* rock-salt TaC (Fm-3m): r2SCAN+rVV10 calculated density 14.50 g/cm³, energy above the convex hull of competing phases -39 meV atom⁻¹, atomisation energy per atom 8.75 eV atom⁻¹, total DOS at the Fermi energy 0.30 per eV per atom; vs measured: density 14.5 g/cm³ (NaCl type, X-ray density), cohesive energy 391 kcal/mol
* NbCuB$_{4}$ (P6/mmm, hexagonal): r²SCAN net magnetization 0.00 Bohr magnetons per atom